First-principles data

r2SCAN run on Mo3Pt5 (space group Cmmm) finished: volume of the conventional unit cell (16 atoms) = 243.6 Å³
r2SCAN0 run on elpasolite Cl6Cs2KSc finished: cell volume V = 1296 Å³, number of atoms in the cell = 40
TM run on YVO4 (space group P4/nbm) finished: unit cell volume (12 atoms) = 140.5 Å³
r2SCAN run on AgErTe2 (space group R-3m) (remark: doubtful: the cell isn't fully relaxed) finished: unit cell volume (hexagonal axes, 12 atoms) = 347.1 Å³, volume per atom = 28.92 Å³
PBE run on AuInSb2 (space group P-4m2) finished: unit cell volume = 133.1 Å³, number of formula units Z = 1
PBE+D4 run on AlO6SbSr2 (space group Fm-3m) finished: cell volume V (40 atoms) = 476.2 Å³, volume per atom = 11.91 Å³
LDA run on La3ZrSb5 (space group P63/mcm) finished: conventional cell volume (18 atoms) = 482.2 Å³
r2SCAN+rVV10 run on TiNb5 (space group P-3m1) finished: cell volume V = 106.6 Å³, number of formula units Z = 1
r2SCAN run on B10Mn3 (space group C2/m) finished: unit cell volume (52 atoms) = 382.2 Å³, volume per atom = 7.350 Å³
HSEsol run on AlHPRb (space group P6_3mc) finished: cell volume V (8 atoms) = 169.6 Å³, volume per atom = 21.20 Å³
r2SCAN+rVV10 run on O8RbV3 (space group P2_1/m) finished: unit-cell volume = 319.9 Å³, number of formula units Z = 2
HSE06 run on MgYCo4 (space group F-43m) (remark: doubtful) finished: unit cell volume = 371.4 Å³, number of formula units Z = 4
PBEsol run on SSnTe (space group I2_12_12_1) finished: unit cell volume = 390.1 Å³, number of atoms in the cell = 12
r2SCAN run on hexagonal B2Ta finished: conventional cell volume = 27.34 Å³, number of formula units Z = 1
MS-B86bl run on VHfTaC3 (space group Imm2) finished: cell volume = 130.3 Å³, number of formula units Z = 2, volume per atom = 10.86 Å³
LDA run on Ga2ScZn (space group P4/mmm) finished: conventional cell volume = 62.20 Å³, number of atoms in the cell = 4
r2SCAN+rVV10 run on Co3GeNiSi3 (space group R3) finished: volume of the unit cell (hexagonal axes) = 262.4 Å³, number of atoms in the cell = 24, volume per atom = 10.94 Å³
LDA run on AlB7N8 (space group Imm2) finished: cell volume (Z = 2) = 284.8 Å³
r2SCAN+rVV10 run on BiSe5Y6 (space group C2/m) finished: volume of the unit cell = 597.1 Å³, number of formula units Z = 2
r2SCAN run on Cs2NaPd3Tl4 (space group R3m) finished: conventional cell volume (hexagonal axes, 30 atoms) = 947.1 Å³
r2SCAN run on Ga2La6Pd (space group P-62m) finished: cell volume (Z = 1) = 267.7 Å³, volume per atom = 29.74 Å³
r2SCAN run on HLu2NbO6 (space group P2_1) finished: unit cell volume (20 atoms) = 236.0 Å³, volume per atom = 11.80 Å³
OFR2 run on Ga2Tl (space group I4/mmm) finished: unit cell volume = 132.3 Å³, number of atoms in the cell = 6, volume per atom = 22.05 Å³
rev-vdW-DF2 run on AlLiP2S6 (space group C2/c) finished: conventional cell volume (Z = 4) = 810.6 Å³